Computed values

* magnesium gallium tin arsenide MgGa2SnAs4 (space group I-42m, #121), Li dopant on a Mg site (Li_{Mg}), under the most favorable growth conditions for the defect: r²SCAN+rVV10 with HSE06 band edges defect formation energy of the 0 charge state for E_F at the valence band edge 0.97 eV, defect formation energy of the -1 charge state for E_F at the valence band edge 1.00 eV
* C16H16O5S (space group P-1, #2), N dopant on an O site (N_{O}), chemical potentials from equilibrium with the compound's decomposition products, position 2i, (x, y, z) = (0.38, 0.75, 0.55): r²SCAN+rVV10 with HSE06 band edges defect formation energy of the +1 charge state for E_F at the valence band edge 1.41 eV, defect formation energy of the 0 charge state for E_F at the valence band edge 1.32 eV, defect formation energy of the -1 charge state for E_F at the valence band edge 4.13 eV
* wurtzite indium nitride, P dopant on a N site (P_{N}), in equilibrium with the host's decomposition products: r²SCAN with HSE06 band edges defect formation energy of the +3 charge state for E_F at the valence band edge 2.13 eV, defect formation energy of the +2 charge state for E_F at the valence band edge 2.14 eV, defect formation energy of the +1 charge state for E_F at the valence band edge 1.90 eV, defect formation energy of the 0 charge state for E_F at the valence band edge 1.78 eV
* trigonal yttrium oxysulfide, O self-interstitial (O_{i}), under the most favorable growth conditions for the defect: r²SCAN with HSE06 band edges defect formation energy of the +3 charge state for E_F at the valence band edge 2.43 eV, defect formation energy of the +2 charge state for E_F at the valence band edge 1.78 eV, defect formation energy of the +1 charge state for E_F at the valence band edge 1.82 eV, defect formation energy of the 0 charge state for E_F at the valence band edge 2.09 eV, defect formation energy of the -1 charge state for E_F at the valence band edge 4.41 eV, defect formation energy of the -2 charge state for E_F at the valence band edge 5.36 eV
* tungsten trioxide (WO3) (space group P21/c, #14), Fe interstitial defect (Fe_{i}), under the most favorable growth conditions for the defect: r²SCAN with HSE06 band edges (remark: further charges may be stable) defect formation energy of the +4 charge state for E_F at the valence band edge -8.01 eV, defect formation energy of the +3 charge state for E_F at the valence band edge -7.13 eV, defect formation energy of the +2 charge state for E_F at the valence band edge -4.61 eV, defect formation energy of the +1 charge state for E_F at the valence band edge -1.84 eV
* SrLa2S2F4 (space group I4/mmm), interstitial H, in the growth that favours it most: r²SCAN with HSE06 band edges defect formation energy of the -1 charge state for E_F at the valence band edge 3.70 eV
* SrCa3Hf4O12 (space group Pm), Ce on Ca's site, site 1b at 0.98 0.5 0.91, in the growth that favours it most: r²SCAN with HSE06 band edges defect formation energy of the +2 charge state for E_F at the valence band edge -7.48 eV, defect formation energy of the +1 charge state for E_F at the valence band edge -4.74 eV, defect formation energy of the 0 charge state for E_F at the valence band edge 0.86 eV, defect formation energy of the -1 charge state for E_F at the valence band edge 7.18 eV
* CuTiPSe5 (space group P-1, #2), H interstitial defect (H_{i}), under the most favorable growth conditions for the defect: r²SCAN+rVV10 with HSE06 band edges defect formation energy of the +1 charge state for E_F at the valence band edge 0.45 eV, defect formation energy of the 0 charge state for E_F at the valence band edge 1.17 eV, defect formation energy of the -1 charge state for E_F at the valence band edge 2.00 eV
* strontium tantalum oxide Sr4Ta2O9 (space group P63/m, #176), Sr self-interstitial (Sr_{i}), under the most favorable growth conditions for the defect: r²SCAN with HSE06 band edges (remark: further charges may be stable) defect formation energy of the +2 charge state for E_F at the valence band edge -6.21 eV, defect formation energy of the +1 charge state for E_F at the valence band edge -2.40 eV, defect formation energy of the 0 charge state for E_F at the valence band edge 2.56 eV
* CaGeSiO5 (space group C2/c, #15), Al dopant on a Ge site (Al_{Ge}), under the most favorable growth conditions for the defect: r²SCAN with HSE06 band edges (remark: further charges may be stable) defect formation energy of the -1 charge state for E_F at the valence band edge 2.91 eV
* lithium cyanamide (Li2CN2) (space group I4/mmm, #139), N self-interstitial (N_{i}), under the most favorable growth conditions for the defect: r²SCAN with HSE06 band edges defect formation energy of the +1 charge state for E_F at the valence band edge 2.34 eV, defect formation energy of the 0 charge state for E_F at the valence band edge 4.95 eV, defect formation energy of the -1 charge state for E_F at the valence band edge 8.42 eV, defect formation energy of the -2 charge state for E_F at the valence band edge 12.42 eV, defect formation energy of the -3 charge state for E_F at the valence band edge 17.85 eV
* BaHgSe2 (space group Pmc21), interstitial Ba, in the growth that favours it most: r²SCAN+rVV10 with HSE06 band edges (remark: further charges may be stable) defect formation energy of the +2 charge state for E_F at the valence band edge 0.10 eV, defect formation energy of the 0 charge state for E_F at the valence band edge 1.93 eV
* bismuth magnesium oxide Bi2MgO4 (space group C2/m, #12), O self-interstitial (O_{i}), under the most favorable growth conditions for the defect: r²SCAN with HSE06 band edges defect formation energy of the +3 charge state for E_F at the valence band edge -0.25 eV, defect formation energy of the +2 charge state for E_F at the valence band edge 0.26 eV, defect formation energy of the +1 charge state for E_F at the valence band edge 1.39 eV, defect formation energy of the 0 charge state for E_F at the valence band edge 2.30 eV, defect formation energy of the -1 charge state for E_F at the valence band edge 3.57 eV
* scandium(III) telluride (Sc2Te3) (space group Fddd, #70), Zr dopant on a Sc site (Zr_{Sc}), 16g position, fractional coordinates 0.12, 0.12, 0.04, growth environment where the defect forms most readily: r²SCAN+rVV10 with HSE06 band edges defect formation energy of the +1 charge state for E_F at the valence band edge -0.22 eV, defect formation energy of the 0 charge state for E_F at the valence band edge 0.37 eV
* stannite-type CuZn2InS4, Zn-on-In antisite defect (Zn_{In}), under the most favorable growth conditions for the defect: r²SCAN with HSE06 band edges (remark: further charges may be stable) defect formation energy of the 0 charge state for E_F at the valence band edge 0.79 eV, defect formation energy of the -1 charge state for E_F at the valence band edge 1.17 eV
* intermetallic Ba3Sn2 (space group P43212, #96), As dopant on a Sn site (As_{Sn}), under the most favorable growth conditions for the defect: r²SCAN with HSE06 band edges (remark: further charges may be stable) defect formation energy of the +1 charge state for E_F at the valence band edge 0.44 eV, defect formation energy of the -1 charge state for E_F at the valence band edge 1.87 eV
* Ga2GeO5 (space group Cmcm, #63), Sb dopant on a Ge site (Sb_{Ge}), under the most favorable growth conditions for the defect: r²SCAN with HSE06 band edges (remark: further charges may be stable) defect formation energy of the +1 charge state for E_F at the valence band edge -2.69 eV, defect formation energy of the -1 charge state for E_F at the valence band edge 5.82 eV
* BaSr2AlO4F (space group I4/mcm, #140), S dopant on a F site (S_{F}), under the most favorable growth conditions for the defect: r²SCAN with HSE06 band edges defect formation energy of the 0 charge state for E_F at the valence band edge 3.81 eV, defect formation energy of the -1 charge state for E_F at the valence band edge 4.84 eV
* zinc rhodium oxide (ZnRh2O4) (space group Fd-3m, #227), Zn-on-Rh antisite defect (Zn_{Rh}), under the most favorable growth conditions for the defect: r²SCAN with HSE06 band edges (remark: further charges may be stable) defect formation energy of the -1 charge state for E_F at the valence band edge 1.30 eV
* yttrium copper oxide Y3CuO6 (space group P-1, #2), C dopant on an O site (C_{O}), chemical potentials from equilibrium with the compound's decomposition products, position 2i, (x, y, z) = (0.15, 0.29, 0.39): r²SCAN with HSE06 band edges (remark: further charges may be stable) defect formation energy of the +2 charge state for E_F at the valence band edge 6.14 eV, defect formation energy of the +1 charge state for E_F at the valence band edge 7.57 eV
* C19H20O (space group Cmc21, #36), Cl dopant on an O site (Cl_{O}), in equilibrium with the host's decomposition products: r²SCAN+rVV10 with HSE06 band edges defect formation energy of the 0 charge state for E_F at the valence band edge 1.41 eV, defect formation energy of the -1 charge state for E_F at the valence band edge 5.59 eV
* In2Ta3Cl9 (space group C2/m), interstitial H, in the growth that favours it most: r²SCAN+rVV10 with HSE06 band edges defect formation energy of the +1 charge state for E_F at the valence band edge 0.50 eV
* CaGa2O4 (space group P21/c), Si on Ga's site, site 4e at 0.29 0.61 0.62, in the growth that favours it most: r²SCAN with HSE06 band edges defect formation energy of the +1 charge state for E_F at the valence band edge -3.22 eV, defect formation energy of the 0 charge state for E_F at the valence band edge 1.61 eV, defect formation energy of the -1 charge state for E_F at the valence band edge 7.15 eV
* NiAs-type MgTe (space group P63/mmc), Zn on Mg's site, in the growth that favours it most: r²SCAN+rVV10 with HSE06 band edges defect formation energy of the 0 charge state for E_F at the valence band edge 0.81 eV, defect formation energy of the -1 charge state for E_F at the valence band edge 2.75 eV